Simulation summary

PbCd<sub>4</sub>TeSe<sub>4</sub> [Cm, monoclinic] was studied in WC (remark: doubtful: it includes the strain energy of another functional's geometry), where its ΔE<sub>mix</sub> vs. Imm2 PbCd<sub>4</sub>Te<sub>5</sub> and Imm2 PbCd<sub>4</sub>Se<sub>5</sub> equals 0.585 meV atom⁻¹.